Calculated properties

| crystal | theory | remark | states at Fermi level [per eV per atom] | bare Sommerfeld coefficient [×10⁻⁴ k_B/K per atom] |
|---|---|---|---|---|
| amorphous Cu68N32 | r2SCAN meta-GGA | a learned potential made the glass | 0.46 | 1.3 |